{"formula": "AgLi5Sb2O8", "sg": "P-4, tetragonal", "xc": "AM05", "volume of the unit cell [Å³]": 195.4, "number of atoms in the cell": 16}